## hexagonal ordered Ge0.5Si0.5C (P-6m2), -3% uniaxial strain along [1-100]
DFT (LDA) results
hole eff. mass (directional harmonic avg.): 0.818 mₑ

## antifluorite Li2Te (Fm-3m)
DFT (r2SCAN) results
hole eff. mass (directional harmonic avg.): 0.501 mₑ

## B4AsN3 (P-43m)
DFT (r2SCAN) results
hole eff. mass (directional harmonic avg.): 0.379 mₑ
mixing energy relative to BN and BAs in the F-43m structure: 709.1 meV atom⁻¹

## B1 barium monotelluride, -1.5% uniaxial strain along [110]
DFT (LDA) results
hole eff. mass (directional harmonic avg.): 0.331 mₑ
energy difference ΔE with respect to the unstrained lattice: 1.067 meV atom⁻¹
uniaxial stress (tension positive): -0.562 GPa

## SnGe2STe2 (Cm), +2% uniaxial strain along [010], other dimensions held
DFT-PBE results
hole eff. mass (directional harmonic avg.): 0.180 mₑ
energy difference ΔE with respect to the unstrained lattice: 2.564 meV atom⁻¹
uniaxial stress (tension positive): 1.452 GPa

## rhombohedral Mg2PI (R-3m)
DFT-PBEsol results
hole eff. mass (directional harmonic avg.): 0.364 mₑ
G_H: 26.60 GPa
VRH Young's modulus: 67.36 GPa
elastic stiffness constant C11: 108.6 GPa
elastic stiffness constant C12: 28.55 GPa

## half-Heusler VCoSn
DFT-PBEsol results
remark: doubtful
hole eff. mass (directional harmonic avg.): 1.532 mₑ

## wurtzite MgSe (P63mc), -2% biaxial strain in the (0001) plane
DFT-PBEsol results
hole eff. mass (directional harmonic avg.): 0.566 mₑ
energy difference ΔE with respect to the unstrained lattice: 5.050 meV atom⁻¹
average in-plane stress (tensile positive): -1.562 GPa